{"compound": "Cd2Zn2Se3Te", "space_group": "C2", "method": "MACE-MPA-0 (machine-learned potential)", "softest optical mode frequency at q = 0 (negative if unstable) [cm^-1]": 47.59}
{"compound": "Mg₂GeZnO₄", "space_group": "Pmm2, No. 25", "system": "with the lattice vectors of Mg₂SnZnO₄", "method": "DFT-PBEsol", "softest optical mode frequency at q = 0 (negative if unstable) [cm^-1]": -248.6, "relative permittivity ε_r (electronic contribution, averaged over directions)": 5.633, "zero-frequency electronic refractive index (directional average)": 2.373}
{"compound": "Ag₃BiS₄", "space_group": "I-42m, No. 121", "method": "DFT-HSE06", "softest optical mode frequency at q = 0 (negative if unstable) [cm^-1]": 28.47}
{"compound": "CdSnGeO₅", "space_group": "C2/c, No. 15", "method": "SevenNet-l3i5 (machine-learned potential)", "softest optical mode frequency at q = 0 (negative if unstable) [cm^-1]": 22.09}
{"compound": "Hf₃S₃SeTe₂", "space_group": "P31m, No. 157", "method": "optB88-vdW", "softest optical mode frequency at q = 0 (negative if unstable) [cm^-1]": 54.71}
{"compound": "NaCl-type CrC", "system": "-1.6% (110) biaxial strain", "method": "DFT-r2SCAN", "softest optical mode frequency at q = 0 (negative if unstable) [cm^-1]": 435.7}
{"compound": "NiAl₄Si", "space_group": "P4/mmm, No. 123", "method": "PET-OMat-S (machine-learned potential)", "softest optical mode frequency at q = 0 (negative if unstable) [cm^-1]": 161.5}
{"compound": "SrAgO2", "space_group": "P4/mmm", "method": "SevenNet-l3i5 (machine-learned potential)", "softest optical mode frequency at q = 0 (negative if unstable) [cm^-1]": 85.65}
{"compound": "Mg3BN3", "space_group": "P4/mmm", "method": "DFT-PBEsol", "softest optical mode frequency at q = 0 (negative if unstable) [cm^-1]": 145.3, "orientation-averaged phonon thermal conductivity at 300 K [W/(m K)]": 15.90, "κ_L perpendicular to c at 300 K [W/(m K)]": 17.91, "directionally averaged lattice thermal conductivity at 300 K without isotope scattering [W/(m K)]": 16.37}
{"compound": "ordered CuIn₀.₅Ga₀.₅SeTe", "space_group": "C2, No. 5", "system": "-1.5% (001) biaxial strain", "method": "DFT-r2SCAN", "softest optical mode frequency at q = 0 (negative if unstable) [cm^-1]": 54.45}
{"compound": "Li₂TlPO₄", "space_group": "I-42m, No. 121", "system": "uniaxially strained by -1.5% along [100]", "method": "PET-MAD-S 1.6 (machine-learned potential)", "softest optical mode frequency at q = 0 (negative if unstable) [cm^-1]": 37.82}
{"compound": "MgTiCuZn", "space_group": "F-43m, No. 216", "system": "at 20 GPa", "method": "PET-OMat-S (machine-learned potential)", "softest optical mode frequency at q = 0 (negative if unstable) [cm^-1]": 167.9}